First-principles data

r²SCAN+rVV10 predicts that La5As4Se [C2/m, no. 12] has a L* (CIELAB colour) of 63, an a* (CIELAB colour) of 2, a CIELAB yellow-blue coordinate b* of 2 and a metric chroma C*ab of 2.

r²SCAN+rVV10 predicts that BaTiF6(11-20) (R-3m) with a TaSe3(10-1) (P2_1/m) overlayer has a shortest distance across the interface of 2.92 Å and an interface dipole of -0.10 eV.

r²SCAN+rVV10 with HSE06 band edges gives ZnS(111)A (F-43m) on a Nd2O3(0001) (P-3m1) substrate (remark: 4f levels left out) a VBM of ZnS relative to Nd2O3 of 1.30 eV and a CBM of ZnS relative to Nd2O3 of -0.564 eV.

r²SCAN + spin-orbit coupling gives conduction-band electrons in layered alpha-LiAlO2 a peak thermoelectric power factor per relaxation time at 300 K of 3.1 ×10¹⁰ W/(m K² s), a peak thermoelectric power factor per relaxation time at 600 K of 8.7 ×10¹⁰ W/(m K² s) and a peak thermoelectric power factor per relaxation time at 900 K of 16 ×10¹⁰ W/(m K² s).

r²SCAN+rVV10 with HSE06 band edges gives substitutional F on the S site in Rb3Ac2BiS6 [C2/m, no. 12] (8j, frac. coords. 0.23 0.34 0.71) an unpaired-spin count for q = +1 of 0.00, an unpaired-spin count for q = 0 of 1 and an unpaired-spin count for q = -1 of 0.00.

DFT-r2SCAN predicts that KNd(CO3)2 [Pmn2_1, no. 31] has a mean Bader effective charge QB of K of 0.89 e, a mean Bader effective charge QB of Nd of 2.34 e, a mean Bader effective charge QB of C of 2.35 e and a mean Bader effective charge QB of O of -1.32 e.

RPA@r²SCAN gives KBaAs [F-43m] an enthalpy of formation of -0.9 eV atom⁻¹.

r²SCAN+U+rVV10 predicts that CuPtCl4 [C2/c, no. 15] has a magnitude of the Cu spin magnetic moment with spin-orbit coupling of 0.55 μ_B.

r²SCAN+U+rVV10 gives TlFe2PdBr8 [Cm, no. 8] a ΔE_hull of 98 meV per atom, a mass per unit volume of 4.86 g/cm3 and a SOC-corrected formation energy of -0.598 eV atom⁻¹.

r²SCAN + spin-orbit coupling predicts that conduction-band electrons in Cu2BeGeS4 [I-42m, no. 121] (remark: The undoped crystal's own electrons and holes change the coefficient by 10 μV/K or more up to 10¹⁸ per cm³ at 600 K and up to 10¹⁹ at 900 K, and the second set's often at heavier doping and lower temperature too. Those values hang on the gap, and on giving electrons and holes the same relaxation time. r2SCAN usually makes a gap too narrow. HSE06 gives these bands a gap of 1.53 eV) has a thermoelectric power at 300 K and a carrier density of 1e+18 cm⁻³ of -468 μV K⁻¹, a thermoelectric power at 300 K and a carrier density of 1e+19 cm⁻³ of -275 μV K⁻¹, a thermoelectric power at 300 K and a carrier density of 1e+20 cm⁻³ of -118 μV K⁻¹ and a thermoelectric power at 300 K and a carrier density of 1e+21 cm⁻³ of -31 μV K⁻¹.

r²SCAN+rVV10 predicts that Ba3Pt4Sb4 [Immm, no. 71] has a Sb 5p PDOS per atom integrated over occupied states of 3.8 and a centroid of the occupied Sb 5p PDOS (EF = 0) of -3.20 eV.

r²SCAN+U gives TiV7O12 [P1, no. 1] a ratio of bulk modulus to shear modulus of 2.33, a longitudinal sound velocity vL of 8.38 km s⁻¹, a vt of 4.38 km s⁻¹, an average speed of sound of 4.90 km s⁻¹, a Debye temperature of 673 K and a κ_min of 2.0 W/(m·K).

r²SCAN+rVV10 with HSE06 band edges gives a HfB2(0001) (P6/mmm) contact on Bi2Se3(0001) (R-3m) (remark: this method failed a lab check: a barrier's change between two metals on one substrate) a Schottky barrier Φp of 0.66 eV.

DFT-r2SCAN gives KAlAs2O7 [P-1, no. 2] a mean vibrational wavenumber of the K sublattice of 110 1/cm, a mean vibrational wavenumber of the Al sublattice of 401 1/cm, a mean vibrational wavenumber of the As sublattice of 337 1/cm and a mean vibrational wavenumber of the O sublattice of 485 1/cm.

vdW-DF3-opt2 gives ScAlRu2 [Fm-3m, no. 225] an enthalpy of formation of -0.6 eV atom⁻¹.

G0W0@r²SCAN, with spin-orbit coupling where it matters, averaged at 300 K, over all directions gives Ga2GeSe [I-42d] a G₀W₀ mean hole effective mass mh* of 0.604 mₑ.

r²SCAN+rVV10 gives NaB6C6N12H30I [R-3] a magnitude of CQ(B) of 1.37 MHz, a highest-frequency B NQR line of 0.785 MHz, a Vzz(C) of -6.03 ×10²¹ V/m², a quadrupole asymmetry parameter for carbon of 0.04, a Vzz(I) of -8.96 ×10²¹ V/m² and a quadrupole asymmetry parameter for iodine of 0.00.

DFT-PBEsol predicts that Sc2GaN3 [I4/mmm, no. 139] (at 3 GPa) has a calculated smallest valence-to-conduction band gap at the same k-point of 0.345 eV.

r²SCAN+rVV10 gives MnPo [F-43m, no. 216] a magnetization M of 0.0 μB/atom.

DFT-HSE06 gives a Bi interstitial in rhombohedral Bi2Te3 a (+/3+) level relative to the valence band maximum of 0.77 eV and a (+/3+) level's depth below the conduction band minimum of 0.10 eV.

TASK predicts that substitutional vanadium on the Mo site in molybdite (MoO3) (x_V = 25%) (remark: doubtful) has a net spin magnetization integrated over the cell of 0.989 μ_B and a largest atomic spin magnetic moment of 0.590 μ_B.

r²SCAN+rVV10 gives CH6CaCl3N3 [Pnma, no. 62] a Vzz(Ca) of -1.30 ×10²¹ V/m², a quadrupole asymmetry parameter for calcium of 0.04, a magnitude of CQ(Ca) of 1.28 MHz, a highest-frequency Ca NQR line of 0.275 MHz, a Vzz(C) of 2.70 ×10²¹ V/m² and a quadrupole asymmetry parameter for carbon of 0.02.

DFT-r2SCAN gives Y6Ag5Ga [Cmmm, no. 65] a spectral width of the hyperbolic regime of 0.00 eV and an interband ε2 averaged over 800–2500 nm of 31.

r²SCAN + spin-orbit coupling predicts that conduction-band electrons in Pb3Zn3(TeO6)(PO4)2 [P321, no. 150] has a thermoelectric power at 600 K and a carrier density of 1e+18 cm⁻³ of -511 μV K⁻¹, a thermoelectric power at 600 K and a carrier density of 1e+19 cm⁻³ of -315 μV K⁻¹, a thermoelectric power at 600 K and a carrier density of 1e+20 cm⁻³ of -137 μV K⁻¹ and a thermoelectric power at 600 K and a carrier density of 1e+21 cm⁻³ of -31 μV K⁻¹.

DFT-r2SCAN predicts that La2RhGa [P2_1/m, no. 11] has a first-neighbor distance r(Rh–Ga) of 2.72 Å and a first-neighbor distance r(La–Rh) of 2.88 Å.

DFT-r2SCAN predicts that Sr2PbGe2 [Cmmm, no. 65] has a reflectance trough wavelength of 580 nm and a reflectance at the local minimum of the reflection spectrum of 37 %.

DFT-r2SCAN gives Mg3Ir [P6_3cm, no. 185] a reflectance trough wavelength of 420 nm and a reflectance at the local minimum of the reflection spectrum of 54 %.

DFT-r2SCAN predicts that Y6SnP3S2 [C2/m, no. 12] has an yttrium 4d density of states at the Fermi energy per eV per yttrium atom of 0.37, a tin 5s density of states at the Fermi energy per eV per tin atom of 0.003, a tin 5p density of states at the Fermi energy per eV per tin atom of 0.43, a phosphorus 3p density of states at the Fermi energy per eV per phosphorus atom of 0.076 and a sulfur 3p density of states at the Fermi energy per eV per sulfur atom of 0.049.

r²SCAN+rVV10 with HSE06 band edges predicts that TiO2(112) (I4_1/amd) on a ScF3(110) (Pm-3m) substrate has a VBM of TiO2 relative to ScF3 of 2.40 eV and a CBM of TiO2 relative to ScF3 of -2.80 eV.

DFT-r2SCAN predicts that Ba2Cu2O3 [C2/m, no. 12] has a ΔE_hull of 41 meV per atom, a cohesive energy of 4.75 eV atom⁻¹ and a mass per unit volume of 5.05 g/cm3.

DFT (LDA) gives a neutral B interstitial in ScV2B6 [P6/mmm, no. 191] (simulation box of 27 atoms) a N(E) within ~0.4 eV of EF of 0.341 states/eV per atom.

DFT-r2SCAN gives Ba3As2S8 [P-3m1, no. 164] (biaxial ε∥ = +1.5%, (0001) plane) a cell parameter a of 6.883 Å, a unit-cell edge length c of 8.788 Å, a mass per unit volume of 3.769 g/cm3, a mean nearest-neighbour (NN) spacing of 2.381 Å, a distance from barium to the closest atom in its first coordination shell of 3.031 Å and a maximum first-shell Ba–neighbour separation r_max of 3.628 Å.